{"formula": "rhombohedral Ba₂BN₂I", "sg": "R-3m, rhombohedral", "xc": "PET-OMAD-S (machine-learned potential)", "conventional cell volume (hexagonal axes) [Å³]": 475.9, "number of atoms in the cell": 18}
{"formula": "monoclinic Cu₂HgGeSTe₃", "sg": "Cm, monoclinic", "xc": "r2SCAN", "unit-cell volume [Å³]": 420.9, "number of formula units Z": 2, "volume per atom [Å³]": 26.31}